First-principles data

According to r2SCAN, VPd11 (Cmmm) has an elastic constant (C44) of 85.9 GPa, an elastic constant (C55) of 91.2 GPa and an elastic constant (C66) of 95.4 GPa. According to r2SCAN, Ge1 Mn1 (P213) has an elastic constant (C11) of 160 GPa, an elastic constant (C12) of 36.9 GPa and an elastic constant (C44) of 54.7 GPa. At the r2SCAN level, Ge1 Sc3 Te2 (C2/c) shows an elastic constant (C11) of 120 GPa, an elastic constant (C12) of 36.1 GPa, an elastic constant (C13) of 46.7 GPa, an elastic constant (C22) of 132 GPa, an elastic constant (C23) of 47.5 GPa and an elastic constant (C33) of 117 GPa. According to r2SCAN, Zr4GaC2P (P-6m2) has an elastic constant (C11) of 291 GPa, an elastic constant (C12) of 81.5 GPa, an elastic constant (C13) of 90.3 GPa, an elastic constant (C33) of 266 GPa and an elastic constant (C44) of 109 GPa. At the r2SCAN level, YFe8Al4 (I4/mmm) shows an elastic constant (C11) of 231 GPa, an elastic constant (C12) of 57.9 GPa, an elastic constant (C13) of 63.7 GPa, an elastic constant (C33) of 253 GPa, an elastic constant (C44) of 77.3 GPa and an elastic constant (C66) of 26.2 GPa. According to r2SCAN, BaCa(O2)2 (P-1) has an elastic constant (C11) of 122 GPa, an elastic constant (C12) of 58.7 GPa, an elastic constant (C13) of 61.6 GPa, an elastic constant (C22) of 124 GPa, an elastic constant (C23) of 53.8 GPa and an elastic constant (C33) of 148 GPa. According to r2SCAN, C2 Ge1 Ta4 (Cmcm) has an elastic constant (C44) of 71.1 GPa, an elastic constant (C55) of 160 GPa and an elastic constant (C66) of 188 GPa. According to r2SCAN, Ni1 Ru3 Y4 (I4/mmm) has an elastic constant (C11) of 174 GPa, an elastic constant (C12) of 88.3 GPa, an elastic constant (C13) of 66.0 GPa, an elastic constant (C33) of 193 GPa, an elastic constant (C44) of 40.7 GPa and an elastic constant (C66) of 62.1 GPa.